GGA-PBEsol predicts that rock salt strontium sulfide [Fm-3m, no. 225] has a unit cell volume of 212.8 Å³ and a number of atoms in the cell of 8.

GFN1-xTB (tight binding) predicts that InGaP2 [Fdd2, no. 43] has a unit cell volume of 769.9 Å³, a number of atoms in the cell of 32 and a volume per atom of 24.06 Å³.

SevenNet-l3i5 (machine-learned potential) gives SbNbO4 [Cmc21, no. 36] a unit cell volume of 352.0 Å³ and a number of atoms in the cell of 24.

r2SCAN+rVV10 predicts that PtCu2 [Cmcm, no. 63] has a unit cell volume of 152.4 Å³, a number of atoms in the cell of 12 and a volume per atom of 12.70 Å³.

HSE12 predicts that CaCd2S3 [C2/m, no. 12] has a unit cell volume (24 atoms) of 507.3 Å³ and a volume per atom of 21.14 Å³.

PET-OMat-S (machine-learned potential) predicts that HgZnSSe [P63mc, no. 186] has a unit cell volume of 201.8 Å³ and a number of formula units Z of 2.

PET-OMat-S (machine-learned potential) gives SrCaNi2Al6 [Amm2, no. 38] a unit cell volume of 385.1 Å³, a number of formula units Z of 2 and a volume per atom of 19.26 Å³.

TM predicts that AlBN2 [P-4m2, no. 115] has a unit cell volume (4 atoms) of 32.19 Å³ and a volume per atom of 8.048 Å³.

PET-OMat-S (machine-learned potential) predicts that InZnVF6 [P312] has a unit cell volume (Z = 1) of 154.5 Å³.

r²SCAN predicts that NiRuGa2 [Fm-3m, no. 225] has a unit cell volume of 204.3 Å³ and a number of formula units Z of 4.

r2SCAN+rVV10 predicts that Tl2PbHfSe4 [C2/c, no. 15] has a unit cell volume (32 atoms) of 894.7 Å³.

r²SCAN gives Ti5NbFe4 [P4/mmm, no. 123] a unit cell volume of 136.6 Å³, a number of atoms in the cell of 10 and a volume per atom of 13.66 Å³.